Formula; Symmetry; Case; Theory; Result
SnSe₂ (stannic selenide); R3̄m; at a temperature of 600 K; r2SCAN+rVV10; "intragrain lattice thermal conductivity along a for a grain size of 100 nm 3.8 W m-1 K-1; intragranular κ_lat along the b axis (grain size 100 nm) 3.8 W m-1 K-1; lattice contribution to the thermal conductivity along c within one grain of size 100 nm 0.46 W m-1 K-1"
CaCuAgSn₂; I4̄m2; -; r2SCAN meta-GGA; density of states at the Fermi level 0.34 per eV per atom